Calculated properties

YScSe [P4/nmm] | r2SCAN | unit cell volume (6 atoms) 131.5 Å³
ordered InP0.5Sb0.5 [Cm] | LDA | unit cell volume (8 atoms) 184.6 Å³
InAl2P2As [P3m1] | PET-MAD-S 1.6+D3(BJ) (machine-learned potential) | unit cell volume (Z = 1) 136.0 Å³ | volume per atom 22.67 Å³
Ni3Cu [I4/mmm] | EAM (force field) | unit cell volume (Z = 2) 88.99 Å³
KNbSe2 [P-6m2] | r2SCAN+rVV10 | unit cell volume 90.12 Å³ | number of atoms in the cell 4
YAlB4 [Cmmm] | r2SCAN | unit cell volume (24 atoms) 244.6 Å³
LaHg2MoF6 [Fm-3m] | r2SCAN+U | unit cell volume 715.6 Å³ | number of atoms in the cell 40
MgTe [Cmc21] | PBEsol | unit cell volume (8 atoms) 267.3 Å³ | volume per atom 33.41 Å³